Calculated properties

compound, symmetry, method, remark, result
SnSr₆S₈, Fm3̄m, DFT-PBEsol, -, conventional cell volume (60 atoms) 1657 Å³
BeBrF, Ima2, PBE+D3(BJ), -, conventional cell volume (12 atoms) 258.5 Å³
InZn₂Pd₅Ca₂, P4/mbm, DFT-r2SCAN, -, conventional cell volume 355.0 Å³; number of formula units Z 2
NiCoMn₂, I4̄m2, DFT-HSE06, doubtful, conventional cell volume (Z = 2) 109.7 Å³
cobalt monogermanide, P6/mmm, MACE-MPA-0 (machine-learned potential), -, conventional cell volume 82.27 Å³; number of formula units Z 3; volume per atom 13.71 Å³
PtZrSe₃Te, P3m1, r²SCAN+D3(BJ), -, conventional cell volume 148.7 Å³; number of atoms in the cell 6
Ti₂W₂SeTe₇, P3m1, rev-vdW-DF2, -, conventional cell volume 306.5 Å³; number of atoms in the cell 12; volume per atom 25.55 Å³
Hf₂AsP, R3̄m, DFT-PBEsol, -, conventional cell volume (hexagonal axes) 219.5 Å³; number of formula units Z 3; volume per atom 18.29 Å³
Hf₂S₃, C2/m, DFT-r2SCAN, -, conventional cell volume (Z = 4) 395.4 Å³
Ti2GeN, R-3m, vdW-DF3-opt2, -, conventional cell volume (hexagonal axes) 154.0 Å³; number of atoms in the cell 12; volume per atom 12.83 Å³
Bi₄CaSrLi₈, P2/m, MACE-MPA-0 (machine-learned potential), -, conventional cell volume (14 atoms) 333.1 Å³
Ti₂Sr₂Sb₂OF₂, I4/mmm, SevenNet-0 (machine-learned potential), -, conventional cell volume 360.0 Å³; number of formula units Z 2
La₂NBr, P6₃/mmc, DFT-r2SCAN, -, conventional cell volume 188.2 Å³; number of formula units Z 2
ErDyRb₂Se₄, P2/m, r²SCAN+rVV10, -, conventional cell volume 237.6 Å³; number of atoms in the cell 8; volume per atom 29.70 Å³
RbHf2Cl6, P-31m, DFT (LDA), -, conventional cell volume 240.2 Å³; number of atoms in the cell 9
BiSr₂Br, R3̄m, r²SCAN+rVV10, -, "conventional cell volume (hexagonal axes, 12 atoms) 443.5 Å³"